Compound & Symmetry & Method & Result \\
\hline
Ac1 Li1 O5 Te1 & C2/c & DFT-r2SCAN & cell volume V (Z = 4) 426.2 Å³ \\
Sr2Ga3 & Cmcm & DFT-HSE06 & conventional cell volume 567.9 Å³; number of formula units Z 4 \\
magnesium gallium nitride Mg3GaN3 & P4/mmm & TPSS & unit-cell volume (7 atoms) 84.30 Å³ \\
KF & Fm-3m & DFT-PBE & unit cell volume (8 atoms) 159.2 Å³ \\
Ge1 O8 Ti3 & Immm & WC & unit cell volume (24 atoms) 246.0 Å³; volume per atom 10.25 Å³ \\
Pb2SnS3 & Immm & DFT-r2SCAN & unit cell volume (12 atoms) 311.7 Å³; volume per atom 25.98 Å³ \\
smithsonite (zinc carbonate) & R-3c & MACE-MPA-0+D3(BJ) (machine-learned potential) & cell volume V (hexagonal axes) 290.0 Å³; number of atoms in the cell 30 \\
Ca1 Mg2 O8 Sb2 & P-3 & DFT-HSE06 & volume of the unit cell (Z = 1) 210.5 Å³ \\
tantalum niobium carbide TaNbC & P3m1 & MACE-MPA-0 (machine-learned potential) & volume of the unit cell 41.70 Å³; number of atoms in the cell 3 \\
calcium scandium copper germanide CaScCu2Ge2 & P-3m1 & DFT-r2SCAN & volume of the conventional unit cell (Z = 1) 109.1 Å³ \\
silicon diiodide & P-3m1 & rev-vdW-DF2 & cell volume V (Z = 1) 102.1 Å³ \\
actinium iron aluminum oxide Ac2FeAlO6 & Cmmm & r2SCAN+U & conventional cell volume (40 atoms) 482.8 Å³; volume per atom 12.07 Å³ \\
cobalt ruthenium silicide Co3RuSi8 & Pmmm & PET-OMat-S (machine-learned potential) & volume of the unit cell 163.0 Å³; number of atoms in the cell 12 \\
delta′-dititanium nitride & - & DFT-PBE & cell volume V 152.7 Å³; number of formula units Z 4 \\
VWSn intermetallic & I4/mmm & DFT-r2SCAN & volume of the unit cell (Z = 4) 215.8 Å³ \\
Cd4 Hg2 S5 Se1 & P3m1 & DFT (LDA) & volume of the unit cell 298.5 Å³; number of formula units Z 1 \\
Fe3Cu5 intermetallic & P4mm & MACE-MPA-0 (machine-learned potential) & unit cell volume 96.18 Å³; number of formula units Z 1 \\
SrCu2 intermetallic & P6/mmm & DFT-r2SCAN & conventional cell volume (3 atoms) 66.03 Å³ \\
AlW2Ti intermetallic & Imm2 & MACE-MPA-0 (machine-learned potential) & unit cell volume (8 atoms) 125.9 Å³ \\
Ca1 P1 S3 & R-3 & rev-vdW-DF2 & conventional cell volume (hexagonal axes) 701.7 Å³; number of formula units Z 6; volume per atom 23.39 Å³ \\
rock salt yttrium nitride & - & DFT-r2SCAN & unit cell volume 117.4 Å³; number of formula units Z 4 \\
S1 Sn6 Te5 & P-3m1 & DFT-r2SCAN & unit-cell volume 370.9 Å³; number of formula units Z 1 \\
Ge2 Mo1 Si2 W1 & Cmmm & WC & unit cell volume 170.6 Å³; number of formula units Z 2; volume per atom 14.22 Å³ \\
S2 Se4 Sn1 Ti2 & P3m1 & r2SCAN+D3(BJ) & volume of the unit cell 201.9 Å³; number of atoms in the cell 9 \\